## MgCuGa (space group No. 38)
r²SCAN results
remark: the crystal is unstable
energy given off on taking up solid Mg: 0.25 eV per Mg atom